- NbV₂Si in Cmcm: DFT (r2SCAN) quadrupole coupling size (V) 3.13 MHz, highest NQR line (V) 0.652 MHz, field gradient Vzz (Si) -1.26 ×10²¹ V/m², field gradient's asymmetry (Si) 0.81
- aluminum nitride in P4₂/mnm, V_{N}: hybrid DFT (HSE06) transition level above valence band (0/-1) 4.72 eV, transition level below conduction band (0/-1) 0.49 eV
- Sr2GeO4 in Fddd, C on O's site: hybrid DFT (HSE06) (remark: further charges may be stable) transition level above valence band (+4/+3) 1.37 eV, transition level below conduction band (+4/+3) 3.87 eV, transition level above valence band (+3/+2) 1.98 eV, transition level below conduction band (+3/+2) 3.25 eV, transition level above valence band (+2/+1) 2.58 eV, transition level below conduction band (+2/+1) 2.65 eV
- (2 1 0) Mg₆VO₈ surface in Fm3̄m: DFT (r2SCAN) surface energy 1.6 J/m2
- Ag₃SAt in P2₁: r²SCAN+rVV10 energy above hull 21 meV/atom, density 7.57 g/cm³, formation energy with spin-orbit coupling -0.073 eV/atom
- RbHoO2 in R-3m, at 600 K: DFT (r2SCAN) frequency below which heat is carried in 100 nm grains (50%) 91 cm-1, frequency below which heat is carried in 100 nm grains (90%) 177 cm-1
- AcInSe₂ in R3̄m: DFT-PBEsol lowest optical phonon at the zone centre (negative if imaginary) 45.33 cm⁻¹
- K2NiF4-type calcium orthogermanate: r²SCAN0 theoretical band gap 6.6 eV
- Cd4ZnSe5 in R3m, interstitial H: r²SCAN+rVV10 with HSE06 band edges transition level above valence band (+1/-1) 1.26 eV, transition level below conduction band (+1/-1) 0.31 eV
- Cu₂HgSiSe₃S in Cm, V_{S}, in the growth that favours it most: r²SCAN with HSE06 band edges formation energy with Fermi level at valence band top (charge +2) 1.02 eV, formation energy with Fermi level at valence band top (charge +1) 1.94 eV, formation energy with Fermi level at valence band top (charge 0) 1.20 eV, formation energy with Fermi level at valence band top (charge -1) 2.33 eV, formation energy with Fermi level at valence band top (charge -2) 3.75 eV
- Na3LiP2O7 in C2221: hybrid DFT (HSE06) electronic permittivity 2.28, refractive index 1.51, birefringence 0.009, reflectance below the gap 0.041, electronic polarisability 10.9 Å³ per formula unit
- La3Te2S in P-3m1: DFT (r2SCAN) resistivity at 300 K (a) 49 μΩ cm, resistivity at 300 K (c) 37 μΩ cm
- Mg₈SeTe₇ in Pmm2: mTASK (remark: doubtful) mean electron effective mass 0.36 m_e
- Sr₃Pd₇Ag₂ in R3̄m: DFT (r2SCAN) interband ε2 (0.5 eV) 31, interband ε2 (0.75 eV) 21, interband ε2 (1 eV) 25, interband ε2 (1.25 eV) 37, interband ε2 (1.5 eV) 29, interband ε2 (2 eV) 21
- V2Cr2C3 in R-3m: DFT (r2SCAN) shear modulus 156 GPa, Young's modulus 379 GPa
- Eu₂MgWO₆ in I4/m: hybrid DFT (HSE06) theoretical band gap 1.3 eV
- CsRbTlBr₃ in P2₁/m: r²SCAN+rVV10 volume 41 Å³/atom
- RuS₃O₉ in Cc: DFT (r2SCAN) distance to the next valence band 0.00 eV
- AgBi₂Se₃Cl in P2₁/m, V_{Se}, site 2e at 0.69 0.25 0.59: r²SCAN+rVV10 with HSE06 band edges (remark: further charges may be stable) zero phonon line (electron capture at charge +1) 0.85 eV, relaxation energy (electron capture at charge +1) 0.89 eV
- CsAlSe₂ in Ama2: r²SCAN+D3(BJ)-ATM mean electron effective mass 0.33 m_e
- Sr₂In₇Si in P4̄m2: DFT (r2SCAN) resistivity times mean free path along worst axis 143 ×10⁻¹⁶ Ω m²
- MnCo2Ni9 in P4/mmm: TM (remark: doubtful: it includes the strain energy of another functional's geometry) formation energy 0.0 eV/atom
- CuAuGa₂O₄ in P6̄m2, N_{O}, site 2h at 1/3 2/3 0.32: r²SCAN with HSE06 band edges unpaired electrons (charge 0) 1, unpaired electrons (charge -1) 0.00
- BaSe2O5 in P21/c: DFT (r2SCAN) highest phonon frequency 875 cm-1, mean phonon frequency 322 cm-1, Debye temperature of the mean phonon frequency 617 K, widest phonon gap 174 cm-1, zero point energy 59.9 meV/atom, isochoric specific heat at 298 K 0.419 J/(g K)
- ilmenite nickel(II) titanate in R3̄, Fe_{Ti}, 1 in 8: DFT-PBEsol (remark: not the ground state) net spin moment of the cell 18 μB, largest spin moment on one atom 1.800 μB
- PdPt₃Si₄ in P1̄: AM05 theoretical band gap 0.0 eV
- PbMoF₆ in R3̄m: r²SCAN+rVV10 net magnetic moment 0.2 μB/atom
- lead(IV) oxide in I4₁/amd, -3% biaxial strain in the (100) plane: PET-MAD-S 1.6 (machine-learned potential) energy relative to the unstrained cell 20.38 meV/atom, mean in-plane stress, positive in tension -7.280 GPa
- Al₃Sn(BO₃)₄ in R32: r²SCAN shifted to the HSE06 gap theoretical onset above band gap 0.01 eV, onset of direct absorption at 10 per μm 1.08 eV, direct absorption at 589 nm 0.00 per μm, efficiency of an ideal solar cell 0.5 μm thick by direct absorption 17.6 %
- LaBi₄Fe₅O₁₅ in P1: r²SCAN+U formation energy -1.8 eV/atom
- AgTiF₆ in P1̄: DFT (r2SCAN) elastic constant (C11) 45.2 GPa, elastic constant (C12) -1.7 GPa, elastic constant (C13) 19.8 GPa, elastic constant (C22) 33.4 GPa, elastic constant (C23) 17.6 GPa, elastic constant (C33) 56.3 GPa
- BaAg₂SiSe₂S₂ in C2, electron carriers: HSE06 with spin–orbit coupling Seebeck coefficient at 600 K (doping 1e+18 per cm³) -418 μV/K, Seebeck coefficient at 600 K (doping 1e+19 per cm³) -229 μV/K, Seebeck coefficient at 600 K (doping 1e+20 per cm³) -100 μV/K